First-principles data

P2-sodium cobalt oxide (No. 194); HSE06 hybrid DFT; calculated electronic band gap 4.07 eV
triclinic C$_9$H$_{12}$Br$_2$CuN$_4$O$_3$ (No. 2); r²SCAN+rVV10; electron band mass 42.00 m0